Simulation summary

With GGA-PBE, we obtain for spinel Sc2MnS4 (remark: other calculations of this phase find no net moment) a magnetic moment of 5.00 μB per formula unit.
Calculations on Be12Cr [I4/mmm, tetragonal] with WC yield a magnetic moment of 1.40 μB per formula unit.
With r²SCAN, we obtain for Li3AgTe2 [Pn-3m, cubic] a magnetic moment of 0.00 μB/formula unit.
Calculations on VMnCoB2 [Imm2, orthorhombic] with r²SCAN yield a magnetic moment of 1.87 μB per formula unit.